UMn2Ge2 (I4/mmm), +2.4% biaxial strain in the (001) plane by PBEsol -> calculated bandgap energy 0.00 eV; vs measured: unstrained UMn2Ge2 (ThCr2Si2 type, I4/mmm): band gap 0 eV (a metal, no gap)
Rb$_{3}$Cs$_{3}$Cd$_{6}$AsP$_{5}$ (P31m, trigonal), -2.25% [1$\bar{1}$00] uniaxial strain, lateral dimensions fixed by revPBE0 -> calculated bandgap energy 1.54 eV
C$_{21}$H$_{24}$O$_{8}$S$_{2}$ (P1, triclinic) by HSE06 -> calculated bandgap energy 4.78 eV
La$_{2}$NiSn$_{2}$ (C2/m, monoclinic) by HSE06 -> calculated bandgap energy 0.00 eV
Hf$_{2}$TiS$_{4}$Se$_{2}$ (Cm, monoclinic) by HSE06+D3(BJ) -> calculated bandgap energy 0.88 eV
MoNi$_{3}$ (P6$_{3}$/mmc, hexagonal) by HSE06 -> calculated bandgap energy 0.00 eV
Sc$_{5}$CoAg$_{4}$ (110) surface (P4/mmm, tetragonal), 6.9 Å thin film by PBEsol -> calculated bandgap energy 0.00 eV
Mg$_{2}$Au$_{3}$SbO$_{6}$ (C2/m, monoclinic) by HSE06 -> calculated bandgap energy 1.54 eV
Pb$_{2}$HgS$_{2}$I$_{2}$ (010) surface (C2/m, monoclinic), 6.6 Å thin film by PBEsol -> calculated bandgap energy 1.59 eV
AgCdO2 (P-1) by HSE06 -> calculated bandgap energy 1.45 eV
Ba$_{2}$PdSb$_{2}$ (C2/m, monoclinic) by r²SCAN+rVV10 -> calculated bandgap energy 0.00 eV
VRu$_{2}$Zn (P4/mmm, tetragonal), at p = 16 GPa by M06-SX -> calculated bandgap energy 0.00 eV
V$_{7}$Pd (Im$\bar{3}$m, cubic) by HISS -> calculated bandgap energy 0.00 eV
ScSF (Pnma, orthorhombic) by HSE06 -> calculated bandgap energy 3.15 eV
RhSrNaF6 (#149), +1.6% biaxial strain in the (0001) plane by TASK -> calculated bandgap energy 2.80 eV
In$_{7}$GaSe$_{4}$S$_{4}$ (P3m1, trigonal), at p = 2 GPa by evGW0@PBEsol -> calculated bandgap energy 1.30 eV
In6WO12 (R-3), -3.6% uniaxial strain along [0001] by PBEsol -> calculated bandgap energy 2.19 eV
Cs2GeVF6 (Fm-3m) by HSE06 -> calculated bandgap energy 3.40 eV
C$_{2}$H$_{4}$N$_{2}$Te$_{2}$ (P2$_{1}$/c, monoclinic) by HISS+SOC -> calculated bandgap energy 1.86 eV
GaIrS (Pmn21) by HSE06 -> calculated bandgap energy 1.26 eV
Cu2CdGeSe3S (P1) by HSE06 -> calculated bandgap energy 1.03 eV
ZrSeS (P3m1, trigonal), structure relaxed with r2SCAN+rVV10 by QSGW -> calculated bandgap energy 1.77 eV; vs measured: ZrSeS (P-3m1): band gap 1.46 eV (single crystal, n-type, approximate)
1T-hafnium diselenide, uniaxially strained by -0.8% along [11$\bar{2}$0] by LDA -> calculated bandgap energy 0.00 eV; vs measured: unstrained HfSe2 (P-3m1): band gap 1.1 eV
Sr2AlNbO6 (Fm-3m) by HSE06 -> calculated bandgap energy 4.51 eV